DFT results

With r2SCAN, we obtain for NiSi3P4 (space group I-42m) (at 600 kelvin) a frequency at which the normalised accumulated lattice thermal conductivity reaches 50% of 83 cm^-1 and a frequency at which the normalised accumulated lattice thermal conductivity reaches 90% of 189 cm^-1.
With r2SCAN, we obtain for tetragonal LaOF (at 300 kelvin) a frequency at which the normalised accumulated lattice thermal conductivity reaches 50% of 75 cm^-1 and a frequency at which the normalised accumulated lattice thermal conductivity reaches 90% of 299 cm^-1.
Calculations on half-Heusler TiIrAs (at 300 kelvin) with r2SCAN yield a frequency at which the normalised accumulated lattice thermal conductivity reaches 50% of 72 cm^-1 and a frequency at which the normalised accumulated lattice thermal conductivity reaches 90% of 137 cm^-1.
With r2SCAN+rVV10, we obtain for GeAs (space group R3m) (at 300 kelvin) a frequency at which the normalised accumulated lattice thermal conductivity reaches 50% of 62 cm^-1 and a frequency at which the normalised accumulated lattice thermal conductivity reaches 90% of 108 cm^-1.
Calculations on Ca2Sb2O7 (space group Fd-3m) (at 300 kelvin) with r2SCAN yield a frequency at which the normalised accumulated lattice thermal conductivity reaches 50% of 80 cm^-1 and a frequency at which the normalised accumulated lattice thermal conductivity reaches 90% of 217 cm^-1.
With r2SCAN, we obtain for C49 TiSi2 (at 300 kelvin) a frequency at which the normalised accumulated lattice thermal conductivity reaches 50% of 195 cm^-1 and a frequency at which the normalised accumulated lattice thermal conductivity reaches 90% of 298 cm^-1.
Calculations on barium lanthanum tungsten oxide (BaLa2WO7) (space group P21/c) (at 600 kelvin) with r2SCAN yield a frequency at which the normalised accumulated lattice thermal conductivity reaches 50% of 41 cm^-1 and a frequency at which the normalised accumulated lattice thermal conductivity reaches 90% of 133 cm^-1.
With r2SCAN+U, we obtain for scandium chromium vanadium oxide (ScCr2VO6) (space group R3) (at 600 kelvin) a frequency at which the normalised accumulated lattice thermal conductivity reaches 50% of 102 cm^-1 and a frequency at which the normalised accumulated lattice thermal conductivity reaches 90% of 262 cm^-1.